DFT results

| compound | symmetry | system | functional | remark | result |
|---|---|---|---|---|---|
| tetragonal CuRh9Fe2 | P4/mmm | - | DFT (r2SCAN) | - | Drude plasma frequency 4.43 eV; √⟨v_F²⟩ 3.38 ×10⁵ m/s; ρ0λ product 9.27 ×10⁻¹⁶ Ω m²; lowest plasma frequency ωp 3.64 eV; highest plasma frequency ωp in any direction 4.78 eV; resistivity × MFP along the best axis 8.07 ×10⁻¹⁶ Ω m² |
| CoPd2Te6 | P-31m | - | r2SCAN+rVV10 | - | layer strain upon isolation from the bulk -4.2 %; interlayer spacing in the crystal 5.22 Å; shortest interatomic distance between layers 3.36 Å |
| V7Mo3Cr2 | I4/mmm | - | DFT (r2SCAN) | - | ε2 at 0.5 eV excluding the intraband (Drude) term 112; ε2 at 0.75 eV excluding the intraband (Drude) term 53; ε2 at 1 eV excluding the intraband (Drude) term 42; ε2 at 1.25 eV excluding the intraband (Drude) term 30; ε2 at 1.5 eV excluding the intraband (Drude) term 27; ε2 at 2 eV excluding the intraband (Drude) term 29 |
| Ag2Au8Zn | C2/m | - | DFT (r2SCAN) | - | R at λ = 450 nm 41 %; R at λ = 550 nm 80 %; R at λ = 633 nm 91 %; R at λ = 650 nm 92 % |
| trigonal TiInO3 | P-31m | - | r2SCAN+U | - | density 4.48 g cm⁻³; energy above the lowest-energy combination of other phases 19 meV per atom |
| Sc2Si5Sb3 | P21/m | - | r2SCAN+rVV10 | - | E_f -0.35 eV/atom |
| amorphous Si22.9Al18O31.3N27.7 | - | - | r2SCAN+rVV10 | a learned potential made the glass | density 2.925 g cm⁻³; Young's modulus of elasticity 172.837 GPa; mean coordination of the cations 4.141; average bond length 1.764 Å; energy of formation ΔEf -2.094 eV/atom |
| I-4 Zr3Te(110) on F-43m BAs(110) | - | - | r2SCAN+rVV10 with HSE06 band edges | this method failed a lab check: a barrier's change between two metals on one substrate | Schottky barrier height for electrons 0.971 eV; Schottky barrier height for holes 0.783 eV |
| orthorhombic In4PtRhSc2 | Amm2 | - | DFT (r2SCAN) | - | In 5s orbital occupancy per atom 1.1; occupied In 5s band center relative to the Fermi level -6.21 eV; In 5p orbital occupancy per atom 2.3; occupied In 5p band center relative to the Fermi level -3.18 eV |
| cubic Ta(110)/tetragonal AgAlSe2(101) stack, coincidence cell 2 | - | - | r2SCAN+rVV10 | this method failed a lab check: work of separation | separation work 2.24 J/m^2 |
| tetragonal Sr2S | P4/nmm | - | r2SCAN+rVV10 | - | E_f -1.58 eV/atom |
| monoclinic Cu2Sr4O7 | P2_1/c | substitutional Cl impurity at the O site, 4e (0.31, 0.73, 0.19) | hybrid DFT (HSE06) | further charges may be stable | (+/0) level relative to the valence band maximum 1.01 eV; donor ionization energy (+/0) 1.16 eV |
| rhombohedral ZnCdTeSe | R3m | - | r2SCAN+rVV10 and r2SCAN | - | ν of the strongest IR band 155 cm-1; intensity of the strongest IR band 385 km/mol; infrared intensity sum 636 km/mol; maximum polar LO phonon wavenumber 212 cm-1 |
| rhombohedral PtKCsH2 | R3m | - | r2SCAN+rVV10 | - | in-plane (ab) hole effective mass 33 mₑ |
| ZrTaAl2 | Pnma | - | DFT (r2SCAN) | - | E_f -0.36 eV/atom |
| cubic NiAgKF6 | F-43m | - | r2SCAN+U | - | E_f -2.01 eV/atom |
| tetragonal Zn4ZrSc5 (100) surface | P4/mmm | outermost layer Zn (out of ZrZn4), subsurface 5 Sc | DFT (r2SCAN) | - | work function Φ 3.59 eV |
| monoclinic UAg2Tl2S4 | C2/m | - | DFT (r2SCAN) | - | absolute value of the spin moment μS at the U site (SOC included) 1.83 μ_B; net spin moment with SOC 1.91 μB per formula unit |
| amorphous aluminum titanium lanthanum oxide (Al0.51Ti0.29La0.2O1.645) | - | - | r2SCAN+rVV10 | a learned potential made the glass | density 4.230 g cm⁻³; Young's modulus of elasticity 117.680 GPa; mean coordination of the cations 5.496; average bond length 2.059 Å; energy of formation ΔEf -3.390 eV/atom |
| tetragonal Cu2CaAs2 | I4/mmm | - | DFT (r2SCAN) | - | Ca 3d PDOS at EF (states/eV/Ca atom) 0.23; Cu 3d PDOS at EF (states/eV/Cu atom) 0.12; As 4s PDOS at EF (states/eV/As atom) 0.051; As 4p PDOS at EF (states/eV/As atom) 0.46 |
| monoclinic AlZnCu4 | C2/m | +0.75% (100) biaxial strain | DFT (r2SCAN) | doubtful: it relaxed to a cell whose proportions differ from the given one's by over 8%; without LO-TO splitting | ω_max(Γ) 301 cm-1 |
| tetragonal ordered Mg0.8Cd0.2S | I-4m2 | H in an interstitial position | hybrid DFT (HSE06) | - | (+/-) level relative to the valence band maximum 2.34 eV; (+/-) level's depth below the conduction band minimum 1.40 eV |
| orthorhombic MnBa2P2 | Ibam | - | r2SCAN+rVV10 | - | shortest Mn–P distance 2.49 Å; shortest Ba–Mn distance 3.29 Å |
| KCuRuF6 | C2 | - | hybrid DFT (HSE06) | - | computed electronic band gap 2.25 eV |